DFT results

When a self-localized electron in LaSe2 (P2_1/c) is calculated with r2SCAN+rVV10 (remark: no self-trapped carrier was found), the trapping energy is 0.00 eV. We ran hybrid DFT (HSE06) on the (010) surface of YBiO4 (P2/c) (ending in 2 O over Y, from the bulk band edges) and found that its surface ionization energy is 8.7 eV. We ran DFT (r2SCAN) on Hf2ON2 (Pnma) and found that its density is 12.13 g/cm³, its energy above competing phases is 113 meV/atom and its cohesive energy is 7.39 eV/atom. We ran DFT (r2SCAN) on Nb2BaO6 (Pbam) and found that its energy above hull is 0.0 meV/atom, its cohesive energy is 6.67 eV/atom and its density is 5.57 g/cm³. In experiments on Nb2BaO6 (orthorhombic), the density is 5.44 g/cm³ (298 K).